Computed values

intermetallic RhPdZn2 (P4/mmm); DFT (r2SCAN); field gradient Vzz (Rh) 1.20 ×10²¹ V/m²; field gradient's asymmetry (Rh) 0.00; field gradient Vzz (Pd) -2.68 ×10²¹ V/m²; field gradient's asymmetry (Pd) 0.00; quadrupole coupling size (Pd) 42.7 MHz; highest NQR line (Pd) 12.8 MHz
intermetallic TiZn2In (P4/mmm); DFT (r2SCAN); field gradient Vzz (Ti) -0.34 ×10²¹ V/m²; field gradient's asymmetry (Ti) 0.00; quadrupole coupling size (Ti) 2.02 MHz; highest NQR line (Ti) 0.433 MHz; field gradient Vzz (Zn) 4.55 ×10²¹ V/m²; field gradient's asymmetry (Zn) 0.13